crystal & method & volume of the conventional unit cell (16 atoms) [Å³] \\
\hline
kesterite-type copper zinc germanium sulfide & optB88-vdW & 305.4 \\